| compound | space group | case | method | remark | result |
|---|---|---|---|---|---|
| orthorhombic ScGaAl2N4 | Cmmm | P = 16 GPa | DFT-PBEsol | - | average volume per atom 9 Å³ per atom |
| monoclinic Ca3Al2P4 | C2/c | missing P atom (v_P), 8f site at (0.16, 0.09, 0.94) | DD-RSH-CAM | - | trap level Et − Ev (0/-) 1.77 eV; trap depth Ec − Et (0/-) 0.35 eV |
| cubic calcium scandate (CaSc2O4) | Fd-3m | - | TASK | - | theoretical band-gap energy 5.1 eV |
| VWSi2C4 | P3m1 | - | DFT (LDA) | doubtful: it includes the strain energy of another functional's geometry | ΔHf 0.1 eV/atom |
| PbSe(110) (Fm-3m) grown on SnO2(110) (P4_2/mnm), fit 3 | - | - | r2SCAN+rVV10 | - | separation work 0.800 J/m^2; shortest nearest-neighbour distance across the interface 2.27 angstrom; interface dipole Δ -1.17 eV |
| tetragonal Sc4RuIr | P4/mmm | - | DFT-r2SCAN | - | total spin moment (SOC included) 0.16 μB per formula unit |
| rhombohedral ErNi3Al9 | R32 | - | DFT-r2SCAN | - | Vzz at the Ni nucleus 0.80 ×10²¹ V/m²; EFG asymmetry parameter η at the Ni site 0.38; Ni NQCC (absolute value) 3.12 MHz; maximum nickel nuclear quadrupole resonance (NQR) frequency 1.60 MHz |
| Fe2RhO | P3m1 | - | DFT-r2SCAN | - | Vzz at the O nucleus 4.04 ×10²¹ V/m²; EFG asymmetry parameter η at the O site 0.00; O NQCC (absolute value) 2.50 MHz; maximum oxygen nuclear quadrupole resonance (NQR) frequency 0.750 MHz |
| monoclinic Sr3Al2As4 | C2/c | - | r2SCAN+rVV10 | - | maximum phonon frequency 357 cm-1; centroid of the phonon DOS 165 cm-1; ΘD from the first moment of the phonon DOS 317 K; largest frequency gap in the phonon band structure 60 cm-1; phonon zero-point energy EZP 30.7 meV/atom; constant-volume specific heat capacity at 298 K 0.341 J/(g K) |
| orthorhombic Y3Ni2Sn3 | Cmcm | - | DFT-r2SCAN | - | average net Bader charge per Y atom 1.62 e; average net Bader charge per Ni atom -0.92 e; average net Bader charge per Sn atom -1.00 e |
| GeSb2Te4(0001) (R-3m) deposited on TlBiS2(0001) (R-3m) | - | - | r2SCAN+rVV10 with HSE06 band edges | - | valence-band edge of GeSb2Te4 above that of TlBiS2 -0.118 eV; conduction-band edge of GeSb2Te4 above that of TlBiS2 -0.287 eV |
| monoclinic Tl3Y2ScTe6 | C2/m | - | r2SCAN + spin-orbit coupling | - | electronic band gap at the r2SCAN+SOC level 0.47 eV |
| BaGeSiS4 | P21/m | N on S's site, site 4f at 0.29 0.5 0.59 | r2SCAN+rVV10 with HSE06 band edges | - | no. of unpaired electrons for defect charge +1 0.00; no. of unpaired electrons for defect charge 0 1; no. of unpaired electrons for defect charge -1 0.00 |
| trigonal AgNa2Cl3 | P-3m1 | - | DFT (LDA) | - | ΔHf -1.5 eV/atom |
| tetragonal HfPt5Zn2 | I4/mmm | - | DFT-r2SCAN | - | Hf 5d partial density of states at the Fermi level per eV per Hf atom 0.30; Pt 5d partial density of states at the Fermi level per eV per Pt atom 0.30; Zn 3d partial density of states at the Fermi level per eV per Zn atom 0.010 |
| β-calcium tetraborate | - | N-for-O substitution (N_O), Wyckoff site 4b, x = 0.23, y = 0.86, z = 0.66 | DFT-HSE06 | further charges may be stable | trap level Et − Ev (0/-) 2.41 eV; trap depth Ec − Et (0/-) 6.18 eV |